Computed values

compound; symmetry; theory; result
cobalt indium fluoride (CoInF6); P-1; r2SCAN+U; "elastic constant C24 22.7 GPa; elastic constant C25 8.4 GPa; elastic constant C26 -3.2 GPa; elastic constant C34 -1.3 GPa; elastic constant C35 0.2 GPa; elastic constant C36 -1.7 GPa"
Nb4GeB2P; P-6m2; r²SCAN; "elastic constant C11 301 GPa; elastic constant C12 131 GPa; elastic constant C13 147 GPa; elastic constant C33 329 GPa; elastic constant C44 179 GPa"
Sr4(BO3)2(O2); P-1; r²SCAN; "elastic constant C44 34.6 GPa; elastic constant C55 25.4 GPa; elastic constant C66 20.6 GPa; elastic constant C14 -2.0 GPa; elastic constant C15 -1.1 GPa; elastic constant C16 -4.8 GPa"
zinc manganese aluminum selenide (ZnMnAl4Se8); C2; r²SCAN; "elastic constant C44 34.9 GPa; elastic constant C55 16.1 GPa; elastic constant C66 35.1 GPa; elastic constant C15 -1.3 GPa; elastic constant C25 0.0 GPa; elastic constant C35 1.3 GPa"
C15H12N6OPbS2; P-1; r2SCAN+rVV10; "elastic constant C44 13.9 GPa; elastic constant C55 8.1 GPa; elastic constant C66 4.5 GPa; elastic constant C14 -0.2 GPa; elastic constant C15 -1.1 GPa; elastic constant C16 4.3 GPa"
K2Co(HPO3)2·2H2O; C2/m; r2SCAN+U; elastic constant C46 1.3 GPa
indium chromium sulfide (InCrS2); Cm; r²SCAN; "elastic constant C11 25.1 GPa; elastic constant C12 8.8 GPa; elastic constant C13 10.4 GPa; elastic constant C22 103 GPa; elastic constant C23 22.7 GPa; elastic constant C33 85.4 GPa"
intermetallic SrYRh2Zn; Imm2; r²SCAN; "elastic constant C11 138 GPa; elastic constant C12 91.5 GPa; elastic constant C13 62.5 GPa; elastic constant C22 145 GPa; elastic constant C23 44.7 GPa; elastic constant C33 121 GPa"
CaNiGe2Si; I4mm; r²SCAN; "elastic constant C11 138 GPa; elastic constant C12 67.7 GPa; elastic constant C13 69.4 GPa; elastic constant C33 154 GPa; elastic constant C44 52.2 GPa; elastic constant C66 44.0 GPa"
intermetallic ScTi2Fe3; P4/mmm; r²SCAN; "elastic constant C11 142 GPa; elastic constant C12 51.3 GPa; elastic constant C13 67.3 GPa; elastic constant C33 156 GPa; elastic constant C44 31.0 GPa; elastic constant C66 34.2 GPa"
titanium tantalum phosphide (TiTa2P); Cmcm; r²SCAN; "elastic constant C44 111 GPa; elastic constant C55 123 GPa; elastic constant C66 64.2 GPa"
ScAg5Zn6; Immm; r²SCAN; "elastic constant C11 122 GPa; elastic constant C12 82.4 GPa; elastic constant C13 84.7 GPa; elastic constant C22 110 GPa; elastic constant C23 97.4 GPa; elastic constant C33 115 GPa"
Gd2SCl4; C2/c; r²SCAN; "elastic constant C11 62.7 GPa; elastic constant C12 34.2 GPa; elastic constant C13 40.8 GPa; elastic constant C22 77.2 GPa; elastic constant C23 45.3 GPa; elastic constant C33 95.1 GPa"
CsMn2V2O7Cl; Pma2; r2SCAN+U; "elastic constant C11 105 GPa; elastic constant C12 28.6 GPa; elastic constant C13 30.0 GPa; elastic constant C22 65.3 GPa; elastic constant C23 23.5 GPa; elastic constant C33 68.4 GPa"
SrV2O(PO4)2; Pnma; r2SCAN+U; "elastic constant C44 33.6 GPa; elastic constant C55 22.7 GPa; elastic constant C66 58.2 GPa"
scandium nickel germanide (Sc2Ni2Ge3); Cmcm; r²SCAN; "elastic constant C11 224 GPa; elastic constant C12 60.5 GPa; elastic constant C13 78.9 GPa; elastic constant C22 238 GPa; elastic constant C23 76.9 GPa; elastic constant C33 237 GPa"